Calculated properties

| Crystal | Space group | Theory | Result |
|---|---|---|---|
| Hf2GeN | P6_3/mmc | PET-OMat-S (machine-learned potential) | unit cell volume 123.1 Å³; number of formula units Z 2 |
| ScInCu2O4 | P-3m1 | PBEsol | volume of the conventional unit cell (Z = 1) 104.1 Å³ |
| AlAgMg4 | I422 | BEEF-vdW | unit cell volume 254.4 Å³; number of atoms in the cell 12 |
| Sc2TeSe | P-6m2 | r2SCAN | cell volume 92.40 Å³; number of formula units Z 1 |